Within r²SCAN, Mg2SbH (P21/m) is found to have an electron effective mass m_e* at 9° from a of 0.75 mₑ and an effective electron mass m*_e (⊥ to that direction) of 0.28 mₑ.
Electron carriers in trigonal CsAlMo2O8 (P-3m1, trigonal) was studied in r2SCAN+SOC (remark: The electrons are so heavy that they may hop rather than move in bands, which the calculation assumes), where its thermopower S with 1e+18 carriers/cm³ at room temperature equals -747 uV/K, its thermopower S with 1e+19 carriers/cm³ at room temperature equals -549 uV/K, its thermopower S with 1e+20 carriers/cm³ at room temperature equals -352 uV/K and its thermopower S with 1e+21 carriers/cm³ at room temperature equals -169 uV/K.
Within r2SCANh, Ag8Zn16B8O31Se (Cm) is found to have a calculated band gap with SOC of 1.46 eV, a density of 6.31 g cm⁻³ and a formation energy ΔE_cp relative to the most competing phases of 126 meV/atom.
hexagonal GdCmCd4 (P6/mmm, hexagonal) was studied in r²SCAN, where its modulus of rigidity (G) equals 29 GPa and its Young's modulus equals 74 GPa.
tetragonal URuGa5 (P4/mmm, tetragonal) was studied in r²SCAN, where its Drude plasma frequency equals 2.83 eV, its RMS Fermi velocity equals 3.14 ×10⁵ m/s, its λ × ρ_0 equals 22.3 ×10⁻¹⁶ Ω m², its lowest plasma frequency ω_p equals 2.12 eV, its maximum Drude plasma frequency equals 3.13 eV and its resistivity × MFP along the best axis equals 19.4 ×10⁻¹⁶ Ω m².
Within r2SCAN+rVV10, tetragonal LaYSb (I4/mmm, tetragonal) is found to have an Y–Sb nearest-neighbor distance of 3.23 Å and a La–Sb nearest-neighbor distance of 3.38 Å.
Within r²SCAN, Ca3Ni2Ga4 (C2/m) is found to have an intensity reflection coefficient at 450 nm of 50 %, an intensity reflection coefficient at 550 nm of 56 %, an intensity reflection coefficient at 633 nm of 58 % and an intensity reflection coefficient at 650 nm of 58 %.
Within GGA-PBEsol, monoclinic NaHgS (C2/m, monoclinic) is found to have a density of 5.594 g cm⁻³, an avg. NN distance r_NN of 2.507 Å, a cell length a of 6.938 Å, a b-axis lattice constant of 5.164 Å, a length of lattice vector c of 8.489 Å and a cell angle beta (conventional cell) of 93.40 °.
Within r²SCAN, rhombohedral Tl2Mg(SeO3)2 (R-3m, rhombohedral) is found to have an effective mass of electrons in the (001) plane of 1.3 mₑ and an electron effective mass along c of 1.2 mₑ.
Within r2SCAN and r2SCAN+rVV10, orthorhombic Rb2TeSe2 (Cmc21, orthorhombic) is found to have an ε(0) of 10.0.
Within r2SCAN+rVV10, marcasite-type nickel diantimonide (101) with a tetragonal yttrium disilicide (001) overlayer is found to have an interface separation energy of 1.31 J/m2, a shortest interfacial contact distance of 2.20 Å and a contact potential difference Φ(YSi2) − Φ(NiSb2) of -0.162 eV.
Within r2SCAN+U, K2Fe(SO4)F3 (Pbcn) is found to have a C44 of 13.5 GPa, a C55 of 15.3 GPa and a C66 of 14.7 GPa.
monoclinic Tl3CuCd2F9 (C2/m, monoclinic) was studied in r2SCAN shifted to the HSE06 gap, where its refractive index for 589 nm light polarised at an angle of 43° to the a-axis equals 1.70, its index of refraction for b-polarized light (589 nm) equals 1.72 and its n (λ = 589 nm, E at 45° to c) equals 1.72.
Within HSE06, TiRh2Sn (I4/mmm) is found to have an average DOS within approximately ±0.4 eV of the Fermi level of 0.242 states/eV per atom.
Within r²SCAN, tetragonal DyCr2Si2 (I4/mmm, tetragonal) is found to have an orbital-resolved DOS at E_F for Dy 5d (eV⁻¹ per Dy atom) of 0.41, an orbital-resolved DOS at E_F for Cr 3d (eV⁻¹ per Cr atom) of 0.56 and an orbital-resolved DOS at E_F for Si 3p (eV⁻¹ per Si atom) of 0.19.
Within r²SCAN, the Y-H pair (Y_Ca–H_i) in fluorite CaF2 is found to have a metastable transition level ε(0/1+) measured from the VBM of 3.95 eV.
Within r²SCAN, Ni4S (P-421c) is found to have an unscreened free-carrier plasma energy ħω_p of 2.13 eV, a minimum Drude plasma frequency over polarization directions of 1.96 eV, a lowest plasmon frequency of 20.94 eV, a solar absorptance α_s (opaque) of 45 %, a luminous transmittance T_lum for a 10 nm thin film of 25 % and a spectral extent of optical hyperbolicity of 0.00 eV.
triclinic NaYbF4 (P1, triclinic) was studied in r²SCAN, where its V/N equals 11.7 Å³/atom.
Within r²SCAN, tetragonal ZrGa2Al (I-4m2, tetragonal) is found to have a perceptual lightness L* of 76, a color coordinate a* of -2, a colour coordinate b* of -6 and a CIELAB chroma of 6.
Within r2SCAN+rVV10, triclinic C14H17F2NO4 (P-1, triclinic) is found to have an electron DOS mass m_de of 12 mₑ, a N_C (300 K) of 1.1e+21 cm⁻³, an energy offset of the second conduction band from the first of 0.12 eV, a hole effective mass of 44 mₑ, a density of states effective mass of holes of 17 mₑ and a 300 K effective density of valence-band states N_V of 1.8e+21 cm⁻³.
V2Ti3Si4 (P21/c) (+1.5% biaxial strain in the (001) plane, other dimensions held) was studied in r²SCAN, where its avg. NN distance r_NN equals 2.480 Å, its minimum first-shell coordination distance d_min of V equals 2.573 Å and its longest center-to-vertex distance in the V coordination polyhedron equals 2.709 Å.
Within r²SCAN, monoclinic ZrTi5C3 (C2/m, monoclinic) is found to have a net magnetic moment μ of 0.00 μB per atom.
cubic PbCl3 (Fm-3m, cubic) was studied in GGA-PBEsol, where its E_f equals -0.78 eV atom⁻¹.
monoclinic Tb2Cu(SO4)2(OH)4 (P21/c, monoclinic) was studied in r²SCAN (remark: 4f levels left out), where its hull distance equals 0.0 meV/atom, its density equals 4.80 g cm⁻³ and its total moment (4f moments not included) equals 0.00 μB per formula unit.
monoclinic Li3Cr2VO6 (C2/m, monoclinic) was studied in r2SCAN+U, where its V/N equals 8.8 Å³/atom.
Within r²SCAN, tetragonal Ta3Ru (P4/mmm, tetragonal) is found to have a spectral extent of optical hyperbolicity of 0.00 eV and an interband ε_2 averaged over 800–2500 nm of 47.
the interface between silver(111) and disilicon dinitride oxide (110) was studied in r2SCAN+rVV10, where its interface spacing equals 1.96 Å.
Within r2SCAN+rVV10, tetragonal Mg4MnTe4Se(110) (I-4, tetragonal) (terminated by a half-occupied layer of Te over Mg, from the bulk band edges) is found to have an E_vac − E_CBM of 3.54 eV.
Within r²SCAN, KH2PO4 (P2/c) is found to have an electron effective mass in a direction tilted 3 degrees from the perpendicular to the ab plane of 0.52 mₑ and an effective electron mass m*_e (⊥ to that direction) of 0.54 mₑ.
Within r²SCAN, Ba3Pt2Sn3 (Cmcm) is found to have an interband contribution to ε_2 at 0.5 eV of 42, an interband contribution to ε_2 at 0.75 eV of 30, an interband contribution to ε_2 at 1 eV of 24, an interband contribution to ε_2 at 1.25 eV of 14, an interband contribution to ε_2 at 1.5 eV of 14 and an interband contribution to ε_2 at 2 eV of 11.
Within r2SCAN+rVV10, CuInTeS (Cc) is found to have an E_f of -0.46 eV atom⁻¹.
Within r²SCAN, a neutral In vacancy (VIn) in orthorhombic InGaF4 (Pnma, orthorhombic) (In-rich) is found to have a ΔE_f of 1.17 eV.